| Compound | Space group | Theory | Remark | Result |
|---|---|---|---|---|
| ordered Hf0.25Zr0.75S2 | Cmmm | MACE-MPA-0 (machine-learned potential) | doubtful: it relaxed to a cell whose proportions differ from the given one's by over 8% | volume of the unit cell (24 atoms) 489.5 Å³ |
| P4Te3 | R-3m | r²SCAN+rVV10 | - | volume of the unit cell (hexagonal axes) 471.6 Å³; number of atoms in the cell 21 |